Calculated properties

According to PBEsol, orthorhombic Ba4Pd4Te3Se in Imm2 has a unit cell volume of 653.9 Å³, a number of formula units Z of 2 and a volume per atom of 27.25 Å³.